Simulation summary

Crystal; Symmetry; Theory; Result
CuC2N2S2; P-1; PBE+D3(BJ); "volume of the conventional unit cell (Z = 1) 117.3 Å³; volume per atom 16.75 Å³"
SnGe2O6; C222; PET-OMAD-S (machine-learned potential); "cell volume 328.5 Å³; number of atoms in the cell 18; volume per atom 18.25 Å³"
PtZnGe4N4; P4_2/mcm; r2SCAN; "unit cell volume 623.2 Å³; number of formula units Z 2; volume per atom 31.16 Å³"
Fe5Ni6Si; C2/m; r2SCAN; "cell volume (24 atoms) 266.6 Å³; volume per atom 11.11 Å³"
B6Bi; R-3m; PBEsol; "cell volume V (hexagonal axes) 446.5 Å³; number of atoms in the cell 42"
In2GaPAs2; I-4m2; LDA; "conventional cell volume 298.4 Å³; number of formula units Z 2"
Al3BC3; P-3c1; r2SCAN; "conventional cell volume 476.7 Å³; number of formula units Z 6"
FeNiP; Pnma; PBE; "unit-cell volume 132.2 Å³; number of formula units Z 4"
Co7Ge; P-6m2; r2SCAN; "unit cell volume 87.92 Å³; number of atoms in the cell 8"
Sr2Ca4SeTe5; C2/m; HSE06; cell volume V (24 atoms) 792.9 Å³
In2Ga2AlAs5; I-4m2; optB88-vdW; "volume of the conventional unit cell 526.5 Å³; number of formula units Z 2; volume per atom 26.33 Å³"
vacancy-ordered double perovskite Rb2PdCl6; -; PBEsol; "unit cell volume (Z = 4) 944.7 Å³; volume per atom 26.24 Å³"
AuSb2GaTe5; P-3m1; rVV10; "cell volume V (18 atoms) 546.2 Å³; volume per atom 30.34 Å³"
Th2SeS5; Pm; rVV10; "unit cell volume 214.8 Å³; number of formula units Z 1"
Zn2TaN3; Cmc2_1; PBE; "cell volume 310.3 Å³; number of formula units Z 4"
NbCd2; P6/mmm; PBEsol; cell volume (3 atoms) 56.79 Å³